First-principles data

Compound & Symmetry & Case & Theory & Remark & Result & observed \\
\hline
tetragonal WSi2 & I4/mmm & - & DFT (r2SCAN) & - & highest phonon frequency ω_max 468 1/cm; mean vibrational frequency 281 1/cm; Debye temperature from the mean phonon frequency 539 K; maximum phonon gap width Δω_max 45 1/cm; zero-point energy (ZPE) 52.2 meV per atom; mass-specific isochoric heat capacity at 298 K 0.265 kJ/(kg K) & Debye temperature = 715 K \\
amorphous Si0.67Al0.33O0.94N0.6 & - & - & r²SCAN+rVV10 & a learned potential made the glass & ε∞ 3.11; static dielectric constant (electronic + ionic) 7.20 & - \\
Cd4Cu4S7Se & P3m1 & - & PET-OMAD-S (machine-learned potential) & - & minimum optical phonon frequency ω_min at the Γ point (imaginary modes negative) 16.36 1/cm & - \\
clinohedrite (CaH2ZnSiO5) & - & neutral O interstitial (O_i), 40-atom cell, from the pure elements & DFT (r2SCAN) & - & formation energy 1.46 eV & - \\
La2Cu4GaSi3 & P-4m2 & - & DFT (r2SCAN) & - & heat of formation -0.56 eV atom⁻¹ & - \\
MnRh5Al2 & P4/mmm & - & DFT (r2SCAN) & - & modulus of elasticity in shear 92 GPa; Young modulus 241 GPa & - \\
RbCuF3 & P4/mbm & - & DFT (r2SCAN) & - & energy above the convex hull 0.0 meV per atom; cohesive energy (E_coh) 3.84 eV atom⁻¹; ρ 4.82 g/cc & - \\
Ca2NiIr3Sb4 & P-4m2 & - & DFT (r2SCAN) & - & hyperbolic bandwidth 0.00 eV; mean ε2 over 800–2500 nm (interband only, no Drude term) 35 & - \\